* MgBeO2 (Pna21), Al on Mg's site, in the growth that favours it most: r2SCAN with HSE06 band edges formation energy E_f of the defect with charge +1 for a Fermi level at the top of the valence band -4.55 eV, formation energy E_f of the defect with charge 0 for a Fermi level at the top of the valence band 1.88 eV, formation energy E_f of the defect with charge -1 for a Fermi level at the top of the valence band 9.14 eV
* alpha-SnSe (Pnma), F on Se's site, in the growth that favours it most: r2SCAN+rVV10 with HSE06 band edges (remark: further charges may be stable) formation energy E_f of the defect with charge +1 for a Fermi level at the top of the valence band 0.32 eV, formation energy E_f of the defect with charge 0 for a Fermi level at the top of the valence band 1.36 eV, formation energy E_f of the defect with charge -1 for a Fermi level at the top of the valence band 2.56 eV
* LuBi(BO3)2 (R-3, No. 148), antisite Bi on the Lu sublattice, under the most favorable growth conditions for the defect: r2SCAN with HSE06 band edges (remark: further charges may be stable) formation energy E_f of the defect with charge 0 for a Fermi level at the top of the valence band 0.08 eV, formation energy E_f of the defect with charge -1 for a Fermi level at the top of the valence band 4.54 eV, formation energy E_f of the defect with charge -2 for a Fermi level at the top of the valence band 7.81 eV, formation energy E_f of the defect with charge -3 for a Fermi level at the top of the valence band 11.82 eV, formation energy E_f of the defect with charge -4 for a Fermi level at the top of the valence band 15.43 eV
* Mg2HgTe3 (Cc, No. 9), La incorporated on the Hg sublattice, under the most favorable growth conditions for the defect: r2SCAN+rVV10 with HSE06 band edges formation energy E_f of the defect with charge +1 for a Fermi level at the top of the valence band 0.64 eV, formation energy E_f of the defect with charge 0 for a Fermi level at the top of the valence band 2.62 eV, formation energy E_f of the defect with charge -1 for a Fermi level at the top of the valence band 3.93 eV
* Lu(SeO3)F (P2_1/m, No. 11), H interstitial, under the most favorable growth conditions for the defect: r2SCAN with HSE06 band edges formation energy E_f of the defect with charge +1 for a Fermi level at the top of the valence band -1.37 eV, formation energy E_f of the defect with charge 0 for a Fermi level at the top of the valence band 1.41 eV, formation energy E_f of the defect with charge -1 for a Fermi level at the top of the valence band 4.57 eV
* Ba2ZnSi2O7 (C2/c, No. 15), H interstitial, under the most favorable growth conditions for the defect: r2SCAN with HSE06 band edges formation energy E_f of the defect with charge +1 for a Fermi level at the top of the valence band -1.81 eV, formation energy E_f of the defect with charge -1 for a Fermi level at the top of the valence band 6.10 eV
* Ba3In4O9 (R32, No. 155), O vacancy, Wyckoff position 9d at (0.46, 0, 0), chemical potential limit that minimizes the defect formation energy: r2SCAN with HSE06 band edges (remark: further charges may be stable; The perfect crystal gains by a distortion that a defect or a carrier set off in another calculation, so it is probably unstable at 0 K, and these numbers are for the undistorted form) formation energy E_f of the defect with charge +2 for a Fermi level at the top of the valence band -3.92 eV, formation energy E_f of the defect with charge +1 for a Fermi level at the top of the valence band -1.27 eV, formation energy E_f of the defect with charge 0 for a Fermi level at the top of the valence band 1.42 eV
* WSeS (P-3m1, No. 164), W vacancy, under the most favorable growth conditions for the defect: r2SCAN+rVV10 with HSE06 band edges formation energy E_f of the defect with charge -4 for a Fermi level at the top of the valence band 8.38 eV
* LiTbSe2 (R-3m), Li vacancy, in the growth that favours it most: r2SCAN with HSE06 band edges (remark: further charges may be stable) formation energy E_f of the defect with charge 0 for a Fermi level at the top of the valence band 1.25 eV, formation energy E_f of the defect with charge -1 for a Fermi level at the top of the valence band 1.28 eV
* HgZnS2 (Pmn2_1, No. 31), F incorporated on the S sublattice, at (0, 0.11, 0.61) on Wyckoff site 2a, growth optimized to form this defect: r2SCAN with HSE06 band edges formation energy E_f of the defect with charge +1 for a Fermi level at the top of the valence band -0.26 eV, formation energy E_f of the defect with charge 0 for a Fermi level at the top of the valence band 1.22 eV, formation energy E_f of the defect with charge -1 for a Fermi level at the top of the valence band 2.06 eV
* 2H-GaAs, Si incorporated on the Ga sublattice, under the most favorable growth conditions for the defect: r2SCAN with HSE06 band edges formation energy E_f of the defect with charge +1 for a Fermi level at the top of the valence band -0.18 eV, formation energy E_f of the defect with charge 0 for a Fermi level at the top of the valence band 1.15 eV, formation energy E_f of the defect with charge -1 for a Fermi level at the top of the valence band 2.90 eV
* AgScP2S6 (P-31c, No. 163), S vacancy, under the most favorable growth conditions for the defect: r2SCAN+rVV10 with HSE06 band edges formation energy E_f of the defect with charge 0 for a Fermi level at the top of the valence band 1.11 eV
* MgSeO3 (Pnma, No. 62), Fe incorporated on the Mg sublattice, under the most favorable growth conditions for the defect: r2SCAN with HSE06 band edges formation energy E_f of the defect with charge -3 for a Fermi level at the top of the valence band 14.79 eV, formation energy E_f of the defect with charge -4 for a Fermi level at the top of the valence band 18.49 eV
* aragonite CaCO3 (Pnma, No. 62), Pr incorporated on the Ca sublattice, under the most favorable growth conditions for the defect: r2SCAN with HSE06 band edges (remark: further charges may be stable) formation energy E_f of the defect with charge +1 for a Fermi level at the top of the valence band -3.05 eV, formation energy E_f of the defect with charge 0 for a Fermi level at the top of the valence band 2.05 eV, formation energy E_f of the defect with charge -1 for a Fermi level at the top of the valence band 5.52 eV
* NaLi2CuBr4 (I-42m, No. 121), antisite Cu on the Li sublattice, at the chemical potentials of the host's decomposition phases: r2SCAN+rVV10 with HSE06 band edges formation energy E_f of the defect with charge +1 for a Fermi level at the top of the valence band -0.74 eV, formation energy E_f of the defect with charge 0 for a Fermi level at the top of the valence band 0.11 eV
* Mg2Sn2As3P (C2, No. 5), H interstitial, under the most favorable growth conditions for the defect: r2SCAN+rVV10 with HSE06 band edges formation energy E_f of the defect with charge +1 for a Fermi level at the top of the valence band 0.60 eV, formation energy E_f of the defect with charge -1 for a Fermi level at the top of the valence band 2.87 eV
* Ag3PSe4 (Pmn2_1, No. 31), F incorporated on the Se sublattice, 4b (0.23 0.64 0.5), allowed μi giving the lowest defect E_form: r2SCAN with HSE06 band edges formation energy E_f of the defect with charge +1 for a Fermi level at the top of the valence band 0.45 eV, formation energy E_f of the defect with charge -1 for a Fermi level at the top of the valence band 3.00 eV
* CoNbO4 (C2/m), interstitial Co, in equilibrium with the phases into which the crystal would decompose: r2SCAN with HSE06 band edges (remark: further charges may be stable) formation energy E_f of the defect with charge +2 for a Fermi level at the top of the valence band -1.52 eV
* NASICON-type SrZr4(PO4)6, Sr self-interstitial, under the most favorable growth conditions for the defect: r2SCAN with HSE06 band edges (remark: further charges may be stable) formation energy E_f of the defect with charge +2 for a Fermi level at the top of the valence band -7.42 eV, formation energy E_f of the defect with charge +1 for a Fermi level at the top of the valence band -2.09 eV
* SrLaGa3O7 (Cmm2, No. 35), H interstitial, under the most favorable growth conditions for the defect: r2SCAN with HSE06 band edges formation energy E_f of the defect with charge +1 for a Fermi level at the top of the valence band -2.25 eV, formation energy E_f of the defect with charge -1 for a Fermi level at the top of the valence band 5.13 eV
* TiSi2O6 (C2/c, No. 15), Ti vacancy, under the most favorable growth conditions for the defect: r2SCAN with HSE06 band edges (remark: further charges may be stable) formation energy E_f of the defect with charge +1 for a Fermi level at the top of the valence band 5.96 eV, formation energy E_f of the defect with charge 0 for a Fermi level at the top of the valence band 7.37 eV, formation energy E_f of the defect with charge -1 for a Fermi level at the top of the valence band 8.62 eV, formation energy E_f of the defect with charge -2 for a Fermi level at the top of the valence band 12.22 eV, formation energy E_f of the defect with charge -3 for a Fermi level at the top of the valence band 15.96 eV
* 2H-MoS2 (P63/mmc), Cr on Mo's site, in the growth that favours it most: r2SCAN+rVV10 with HSE06 band edges formation energy E_f of the defect with charge 0 for a Fermi level at the top of the valence band 0.78 eV, formation energy E_f of the defect with charge -1 for a Fermi level at the top of the valence band 1.88 eV, formation energy E_f of the defect with charge -2 for a Fermi level at the top of the valence band 3.69 eV
* MgO (Fm-3m), In on Mg's site, in the growth that favours it most: r2SCAN with HSE06 band edges (remark: further charges may be stable) formation energy E_f of the defect with charge +1 for a Fermi level at the top of the valence band -2.39 eV, formation energy E_f of the defect with charge -1 for a Fermi level at the top of the valence band 9.41 eV
* Ba3SrZn2W2O12 (R3m), V on Zn's site, site 3a at 0 0 0.12, in the growth that favours it most: r2SCAN with HSE06 band edges (remark: further charges may be stable) formation energy E_f of the defect with charge +3 for a Fermi level at the top of the valence band -8.54 eV, formation energy E_f of the defect with charge +2 for a Fermi level at the top of the valence band -5.83 eV, formation energy E_f of the defect with charge +1 for a Fermi level at the top of the valence band -2.88 eV, formation energy E_f of the defect with charge 0 for a Fermi level at the top of the valence band 0.39 eV
* AgGaGeS4 (I-4, No. 82), Ga vacancy, under the most favorable growth conditions for the defect: r2SCAN with HSE06 band edges (remark: further charges may be stable) formation energy E_f of the defect with charge +1 for a Fermi level at the top of the valence band 1.36 eV, formation energy E_f of the defect with charge -1 for a Fermi level at the top of the valence band 3.65 eV, formation energy E_f of the defect with charge -2 for a Fermi level at the top of the valence band 5.47 eV, formation energy E_f of the defect with charge -3 for a Fermi level at the top of the valence band 7.48 eV
* GaAl7O12 (R-3, No. 148), Mg incorporated on the Ga sublattice, under the most favorable growth conditions for the defect: r2SCAN with HSE06 band edges (remark: further charges may be stable) formation energy E_f of the defect with charge +1 for a Fermi level at the top of the valence band 2.45 eV, formation energy E_f of the defect with charge 0 for a Fermi level at the top of the valence band 1.94 eV, formation energy E_f of the defect with charge -1 for a Fermi level at the top of the valence band 3.46 eV
* Ti2Ir2BiAs (Pm, No. 6), Se incorporated on the As sublattice, 1b (0.62 0.5 0.39), allowed μi giving the lowest defect E_form: r2SCAN with HSE06 band edges (remark: further charges may be stable) formation energy E_f of the defect with charge +1 for a Fermi level at the top of the valence band 0.66 eV, formation energy E_f of the defect with charge 0 for a Fermi level at the top of the valence band 1.74 eV, formation energy E_f of the defect with charge -1 for a Fermi level at the top of the valence band 3.37 eV
* chalcopyrite MgSnP2, antisite Mg on the Sn sublattice, under the most favorable growth conditions for the defect: r2SCAN with HSE06 band edges (remark: further charges may be stable) formation energy E_f of the defect with charge -1 for a Fermi level at the top of the valence band 3.04 eV, formation energy E_f of the defect with charge -2 for a Fermi level at the top of the valence band 3.76 eV
* velikite (Cu2HgSnS4), S vacancy, under the most favorable growth conditions for the defect: r2SCAN with HSE06 band edges formation energy E_f of the defect with charge 0 for a Fermi level at the top of the valence band 0.83 eV, formation energy E_f of the defect with charge -1 for a Fermi level at the top of the valence band 1.86 eV, formation energy E_f of the defect with charge -2 for a Fermi level at the top of the valence band 2.82 eV
* coesite (SiO2) (C2/c), interstitial Li, in the growth that favours it most: r2SCAN with HSE06 band edges (remark: further charges may be stable) formation energy E_f of the defect with charge +1 for a Fermi level at the top of the valence band -3.53 eV, formation energy E_f of the defect with charge 0 for a Fermi level at the top of the valence band 2.80 eV
* CaGeO3 perovskite (Pnma, No. 62), O self-interstitial, under the most favorable growth conditions for the defect: r2SCAN with HSE06 band edges (remark: further charges may be stable) formation energy E_f of the defect with charge +1 for a Fermi level at the top of the valence band 2.71 eV, formation energy E_f of the defect with charge 0 for a Fermi level at the top of the valence band 3.71 eV, formation energy E_f of the defect with charge -1 for a Fermi level at the top of the valence band 8.21 eV, formation energy E_f of the defect with charge -2 for a Fermi level at the top of the valence band 11.21 eV
* CaAl2Si2-type BaCd2As2 (P-3m1), La on Ba's site, in the growth that favours it most: r2SCAN+rVV10 with HSE06 band edges formation energy E_f of the defect with charge +1 for a Fermi level at the top of the valence band -0.58 eV, formation energy E_f of the defect with charge 0 for a Fermi level at the top of the valence band 0.40 eV